AlB₂ [P6/mmm, no. 191] by DFT (PBEsol) -> ρ_calc 3.18 g/cc, decomposition energy (negative if stable) 2 meV/atom, electronic density of states at the Fermi level N(EF) 0.12 per eV per atom; vs lab value: density 3.19 g/cm³ (298 K)
In2VO5 [Pna21] by r2SCAN+U -> ρ_calc 6.39 g/cc, decomposition energy (negative if stable) 0 meV/atom; vs lab value: In2VO5 (Pnma): density 6.52 g/cm³ (single crystal, measured density)
ordered Sc₀.₄In₀.₂Ga₀.₄N [I4mm, no. 107] by hybrid DFT (HSE06) -> ρ_calc 6.315 g/cc, mean nearest-neighbour distance 2.141 Å, a-axis lattice constant 3.147 Å, cell parameter along the c axis 22.00 Å, average Ga-site bond length (6 nearest neighbors) 2.197 Å
hafnium magnesium strontium oxynitride glass (Hf₀.₈Mg₀.₁₂Sr₀.₀₈O₁.₆₄₃N₀.₁₀₅) by r2SCAN+rVV10 (remark: a learned potential made the glass) -> density d 8.64 g/cc
ordered LaCu₂Zn₀.₅Hg₁.₅ [C222, no. 21] by DFT (PBEsol) -> ρ_calc 10.14 g/cc, mean nearest-neighbour distance 2.629 Å, a-axis lattice constant 5.890 Å, cell length b 11.27 Å, cell parameter along the c axis 5.913 Å, average nearest-neighbor distance around Zn (CN = 4) 2.562 Å
YC₃N₅ [Pmmn, no. 59] by r2SCAN+rVV10 -> ρ_calc 3.01 g/cc, decomposition energy (negative if stable) 222 meV/atom, crystal binding energy relative to isolated atoms 6.10 eV/atom
Se₀.₆₄Sb₀.₂₅Ge₀.₁₁ glass by r2SCAN+rVV10 (remark: a learned potential made the glass) -> density d 4.82 g/cc
Zr₂GeN₄ [Fd-3m, no. 227] by DFT (r2SCAN) -> ρ_calc 5.91 g/cc, decomposition energy (negative if stable) 171 meV/atom, crystal binding energy relative to isolated atoms 5.99 eV/atom, electronic density of states at the Fermi level N(EF) 0.12 per eV per atom
Ta₀.₉₁Hf₀.₀₉Ox glass by r2SCAN+rVV10 (remark: a learned potential made the glass) -> volumetric mass density 7.700 g/cc, modulus of elasticity 100.585 GPa, average coordination number of the cations 5.698, bond length averaged over all bonds 1.975 Å, formation energy per atom (E_form) -3.076 eV/atom
Sr₃CuRuO₆ [C2/c, no. 15] by DFT (PBEsol) -> ρ_calc 5.862 g/cc, mean nearest-neighbour distance 2.119 Å, a-axis lattice constant 9.250 Å, cell length b 9.633 Å, cell parameter along the c axis 6.661 Å, interaxial angle β in the conventional cell 92.03 °
ZrFe₂B₄ [Immm, no. 71] by DFT (PBEsol) -> ρ_calc 6.588 g/cc, mean nearest-neighbour distance 1.936 Å, a-axis lattice constant 3.027 Å, cell length b 3.248 Å, cell parameter along the c axis 12.62 Å, average Zr-site bond length (12 nearest neighbors) 2.463 Å
CsSi₃P₃ [C2/m, no. 12] by r2SCAN+rVV10 -> ρ_calc 3.04 g/cc, decomposition energy (negative if stable) 4 meV/atom, crystal binding energy relative to isolated atoms 4.08 eV/atom
InTi₄Te₈ [R3m, no. 160] by r2SCAN+rVV10 -> ρ_calc 5.94 g/cc
CsRb3K2Tl2Te4 [Pm] by hybrid DFT (HSE06) -> ρ_calc 3.994 g/cc, mean nearest-neighbour distance 3.410 Å, a-axis lattice constant 5.969 Å, cell length b 5.639 Å, cell parameter along the c axis 17.19 Å, interaxial angle β in the conventional cell 95.04 °
Ba₁₂Ni₁₁O₃₃ [R32, no. 155] by r2SCAN+U -> ρ_calc 6.11 g/cc, decomposition energy (negative if stable) 7 meV/atom
CaSc₂ZrO₆ [R-3, no. 148] by DFT (PBEsol) -> ρ_calc 3.982 g/cc, mean nearest-neighbour distance 2.067 Å, a-axis lattice constant 5.533 Å, cell parameter along the c axis 14.97 Å, average Sc-site bond length (3 nearest neighbors) 2.030 Å